Computed values

[r2SCAN] Al3EuGa [#107]: resistivity times mean free path along worst axis = 31.7 ×10⁻¹⁶ Ω m², spin polarisation of current = -16 %
[r2SCAN] Mn3Na4NiS8 [#166]: resistivity times mean free path along worst axis = 134 ×10⁻¹⁶ Ω m², spin polarisation of current = 100 %
[r2SCAN+rVV10] CuGe2Te4 [#111]: resistivity times mean free path along worst axis = 26.6 ×10⁻¹⁶ Ω m²
[r2SCAN] Ga3Pt2Ti3 [#189]: resistivity times mean free path along worst axis = 23.5 ×10⁻¹⁶ Ω m², spin polarisation of current = -4 %
[r2SCAN] AsO6PtZn [#163]: resistivity times mean free path along worst axis = 49.0 ×10⁻¹⁶ Ω m², spin polarisation of current = -99 %
[r2SCAN] CsCu4Se3 [#123]: resistivity times mean free path along worst axis = 131 ×10⁻¹⁶ Ω m²
[r2SCAN] MgScZr2 [#25]: resistivity times mean free path along worst axis = 38.2 ×10⁻¹⁶ Ω m²
[r2SCAN] Cu6Sn5Yb3 [#71]: resistivity times mean free path along worst axis = 18.7 ×10⁻¹⁶ Ω m²
[r2SCAN] Sc6YZr2 [#187]: resistivity times mean free path along worst axis = 249 ×10⁻¹⁶ Ω m², spin polarisation of current = 3 %
[r2SCAN] Cu5Zn4 [#139]: resistivity times mean free path along worst axis = 7.29 ×10⁻¹⁶ Ω m²
[r2SCAN] CdLi3Si [#63]: resistivity times mean free path along worst axis = 30.3 ×10⁻¹⁶ Ω m²
[r2SCAN] CaNiGeSi2 [I4mm]: resistivity times mean free path along worst axis = 20.8 ×10⁻¹⁶ Ω m²
[r2SCAN] AgCu3Ge4Sr2 [#115]: resistivity times mean free path along worst axis = 17.7 ×10⁻¹⁶ Ω m²
[r2SCAN] Ca2In3Rh [#194]: resistivity times mean free path along worst axis = 22.6 ×10⁻¹⁶ Ω m²
[r2SCAN] Au4FePd5 [#123]: resistivity times mean free path along worst axis = 22.8 ×10⁻¹⁶ Ω m²
[r2SCAN] Bi2P2Pt7Y [#139]: resistivity times mean free path along worst axis = 27.2 ×10⁻¹⁶ Ω m²
[r2SCAN] LaPd6As4 [P-6m2]: resistivity times mean free path along worst axis = 24.1 ×10⁻¹⁶ Ω m²
[r2SCAN] Co3Ga4Zr2 [#69]: resistivity times mean free path along worst axis = 30.4 ×10⁻¹⁶ Ω m²
[r2SCAN] Pt5AgGe [P4/mmm]: resistivity times mean free path along worst axis = 10.3 ×10⁻¹⁶ Ω m²
[r2SCAN] CuRh3Sr2Zn4 [#115]: resistivity times mean free path along worst axis = 21.7 ×10⁻¹⁶ Ω m²
[r2SCAN+rVV10] Bi2LaZn [#129]: resistivity times mean free path along worst axis = 155 ×10⁻¹⁶ Ω m²
[r2SCAN] Ti3P-type Nb3Si [P42/n]: resistivity times mean free path along worst axis = 29.6 ×10⁻¹⁶ Ω m²
[r2SCAN] Al2CaEu2Ge4 [#12]: resistivity times mean free path along worst axis = 262 ×10⁻¹⁶ Ω m², spin polarisation of current = 53 %
[r2SCAN] Ag2Ba3Ge4 [#12]: resistivity times mean free path along worst axis = 85.4 ×10⁻¹⁶ Ω m², spin polarisation of current = 3 %
[r2SCAN] FeMnP2 [#26]: resistivity times mean free path along worst axis = 57.0 ×10⁻¹⁶ Ω m²
[r2SCAN] Ag5GaMgZn2 [#36]: resistivity times mean free path along worst axis = 15.1 ×10⁻¹⁶ Ω m²
[r2SCAN] Au4InY [#123]: resistivity times mean free path along worst axis = 13.8 ×10⁻¹⁶ Ω m²
[r2SCAN] Hf5NbRh4 [P4/mmm]: resistivity times mean free path along worst axis = 42.0 ×10⁻¹⁶ Ω m²
[r2SCAN] BaIn [#139]: resistivity times mean free path along worst axis = 47.9 ×10⁻¹⁶ Ω m²
[r2SCAN] LaRh2B2C [I4/mmm]: resistivity times mean free path along worst axis = 20.9 ×10⁻¹⁶ Ω m²
[r2SCAN] Fe4Co8GaGe3 [R-3m]: resistivity times mean free path along worst axis = 20.8 ×10⁻¹⁶ Ω m², spin polarisation of current = 100 %
[r2SCAN] CoPt5Zn4 [#123]: resistivity times mean free path along worst axis = 13.1 ×10⁻¹⁶ Ω m², spin polarisation of current = 37 %